Simulation summary

Task: estimate the r2SCAN result for RuCuSn₄ (No. 140).
Answer: 4d orbital population per Ru atom (occupied states) 7.6, band center ε_4d − EF of occupied Ru states -2.27 eV, 3d orbital population per Cu atom (occupied states) 9.8, band center ε_3d − EF of occupied Cu states -2.95 eV, 5s orbital population per Sn atom (occupied states) 1.4 and band center ε_5s − EF of occupied Sn states -7.28 eV

Q: What does r2SCAN give for Sc5Al2Bi2 (Cmce)?
A: The 6p orbital population per Bi atom (occupied states) is 4.0 and the band center ε_6p − EF of occupied Bi states is -2.69 eV.

Q: What does r2SCAN give for SmPtGe (Pnma)?
A: The 4p orbital population per Ge atom (occupied states) is 3.0 and the band center ε_4p − EF of occupied Ge states is -3.06 eV.

Q: What does r2SCAN give for La₉InSn₂ (No. 123)?
A: The 5p orbital population per In atom (occupied states) is 2.2, the band center ε_5p − EF of occupied In states is -1.16 eV, the 5s orbital population per Sn atom (occupied states) is 1.3, the band center ε_5s − EF of occupied Sn states is -7.10 eV, the 5p orbital population per Sn atom (occupied states) is 2.9 and the band center ε_5p − EF of occupied Sn states is -1.88 eV.

Task: estimate the r2SCAN result for YPS (No. 62).
Answer: 4d orbital population per Y atom (occupied states) 1.9, 3p orbital population per P atom (occupied states) 3.5, 3p orbital population per S atom (occupied states) 4.7 and band center ε_3p − EF of occupied S states -3.05 eV

Q: What does r2SCAN+U give for BaLaMn₂O₅ (No. 123)?
A: The 5p orbital population per Ba atom (occupied states) is 5.9, the band center ε_5p − EF of occupied Ba states is -12.52 eV, the 5d orbital population per La atom (occupied states) is 1.2, the band center ε_5d − EF of occupied La states is -4.29 eV, the 4f orbital population per La atom (occupied states) is 0.3 and the band center ε_4f − EF of occupied La states is -3.08 eV.

Q: What does r2SCAN+rVV10 give for K5CuO2Se (P4/mmm)?
A: The 3p orbital population per K atom (occupied states) is 5.9, the occupied K 3p band center relative to the valence band maximum is -14.11 eV, the 3d orbital population per Cu atom (occupied states) is 9.5, the occupied Cu 3d band center relative to the valence band maximum is -1.84 eV, the 2p orbital population per O atom (occupied states) is 5.3 and the occupied O 2p band center relative to the valence band maximum is -2.25 eV.

Q: What does r2SCAN+rVV10 give for C18H14BrNO (P21)?
A: The 2p orbital population per C atom (occupied states) is 2.8, the occupied C 2p band center relative to the valence band maximum is -5.30 eV, the 1s orbital population per H atom (occupied states) is 0.7, the occupied H 1s band center relative to the valence band maximum is -6.21 eV, the 2p orbital population per O atom (occupied states) is 4.6 and the occupied O 2p band center relative to the valence band maximum is -5.13 eV.

Q: What does r2SCAN give for Pd2Pt5Cu2 (C2/m)?
A: The 4d orbital population per Pd atom (occupied states) is 9.3, the band center ε_4d − EF of occupied Pd states is -2.88 eV, the 5d orbital population per Pt atom (occupied states) is 9.0, the band center ε_5d − EF of occupied Pt states is -3.17 eV, the 3d orbital population per Cu atom (occupied states) is 9.7 and the band center ε_3d − EF of occupied Cu states is -2.22 eV.

Q: What does r2SCAN give for CoNi (No. 129)?
A: The 3d orbital population per Co atom (occupied states) is 7.7, the band center ε_3d − EF of occupied Co states is -3.00 eV, the 3d orbital population per Ni atom (occupied states) is 8.8 and the band center ε_3d − EF of occupied Ni states is -2.35 eV.

Q: What does r2SCAN+rVV10 give for Cs₂Hg₂UBr₆ (No. 12)?
A: The 5p orbital population per Cs atom (occupied states) is 6.0, the occupied Cs 5p band center relative to the valence band maximum is -8.18 eV, the 5d orbital population per Hg atom (occupied states) is 10, the occupied Hg 5d band center relative to the valence band maximum is -5.12 eV, the 6d orbital population per U atom (occupied states) is 2.2 and the 5f orbital population per U atom (occupied states) is 2.9.

Q: What does r2SCAN give for Rb2CdNpO6 (Fm-3m)?
A: The 4p orbital population per Rb atom (occupied states) is 5.9, the band center ε_4p − EF of occupied Rb states is -8.72 eV, the 4d orbital population per Cd atom (occupied states) is 9.9, the band center ε_4d − EF of occupied Cd states is -6.66 eV, the 6d orbital population per Np atom (occupied states) is 1.8 and the band center ε_6d − EF of occupied Np states is -3.15 eV.

Q: What does r2SCAN+U give for Tb₂ZnMnO₆ (No. 14)?
A: The 5d orbital population per Tb atom (occupied states) is 1.2, the occupied Tb 5d band center relative to the valence band maximum is -2.86 eV, the 3d orbital population per Zn atom (occupied states) is 9.9, the occupied Zn 3d band center relative to the valence band maximum is -4.38 eV, the 3d orbital population per Mn atom (occupied states) is 4.8 and the occupied Mn 3d band center relative to the valence band maximum is -3.58 eV.

Task: estimate the r2SCAN result for NaSr₂TcH₆ (No. 225).
Answer: 4d orbital population per Tc atom (occupied states) 6.8, occupied Tc 4d band center relative to the valence band maximum -0.82 eV, 1s orbital population per H atom (occupied states) 1.4 and occupied H 1s band center relative to the valence band maximum -3.90 eV

Q: What does r2SCAN+U give for RaMnF₆ (No. 166)?
A: The 3d orbital population per Mn atom (occupied states) is 4.6, the occupied Mn 3d band center relative to the valence band maximum is -3.31 eV, the 2p orbital population per F atom (occupied states) is 5.6 and the occupied F 2p band center relative to the valence band maximum is -1.83 eV.

Q: What does r2SCAN+U give for HgNiGe2O6 (C2/c)?
A: The 4p orbital population per Ge atom (occupied states) is 1.0, the occupied Ge 4p band center relative to the valence band maximum is -4.63 eV, the 2p orbital population per O atom (occupied states) is 5.1 and the occupied O 2p band center relative to the valence band maximum is -2.96 eV.